First-principles data

Ho3PrS6 (space group P21/m, #11) by DFT-r2SCAN -> modulus of rigidity 37.6 GPa, modulus of elasticity 97.3 GPa, negative ratio of transverse to axial strain 0.29, ρ 5.84 g/cm³, inverse volume compressibility 78.2 GPa, elastic anisotropy (universal index) 0.23
Ga2Ir2ScLa (space group P-3m1, #164), Ir-193 Mossbauer data by DFT-r2SCAN -> isomeric shift of iridium referred to Ir metal 1.09 mm/s
KF4 (space group P4/mbm, #127) by DFT-r2SCAN -> mean Bader charge on potassium atoms 0.93 e, mean Bader charge on fluorine atoms -0.23 e
Cu2AgLaCa2O6 (space group P4/mmm, #123) by DFT-r2SCAN -> polarization contrast in reflectance at 633 nm 18 points, avg. imaginary dielectric constant from band-to-band transitions (800–2500 nm) 0.5, average C_abs/V of a small sphere in water (λ = 700–1350 nm) 30.6 μm² per μm³, average C_abs/V of a small sphere in water (λ = 400–700 nm) 11.2 μm² per μm³
SnMgBa (space group P63/mmc, #194) by DFT-r2SCAN -> mean Bader atomic volume of barium 32.2 Å³, mean Bader atomic volume of magnesium 12.1 Å³, mean Bader atomic volume of tin 62.1 Å³
ScF3 (space group Pm-3m) by DFT-HSE06 -> computed VBM–CBM gap 8.80 eV
Zr2Sc4C3S3 (space group C2/c, #15) by DFT-r2SCAN -> Sc 3d PDOS per atom integrated over occupied states 1.8, Zr 4d PDOS per atom integrated over occupied states 2.8, C 2p PDOS per atom integrated over occupied states 3.5, EF-referenced center of mass of the occupied C 2p partial DOS -2.65 eV, S 3p PDOS per atom integrated over occupied states 4.8, EF-referenced center of mass of the occupied S 3p partial DOS -4.60 eV
Ru3Ta2 (110) (space group I4/mmm, #139), 8.9 Å film by DFT (LDA) -> near-Fermi-level density of states (DOS, window half-width ≈ 0.2 eV) 0.998 states/eV per atom